compound  space group  functional  unit-cell volume (Z = 2) [Å³]
orthorhombic Fe4Pt3Pd  Cmmm, orthorhombic  PET-OMat-S (machine-learned potential)  223.2